K2Fe3F8 [R-3]; r²SCAN+U+rVV10 (remark: the magnetic order is undecided); maximum magnetic moment on an individual atom 3.44 Bohr magnetons; saturation magnetisation μ_0M_s 0.68 T; energy of the lowest non-ferromagnetic order relative to the ferromagnetic state 0.0 meV per magnetic atom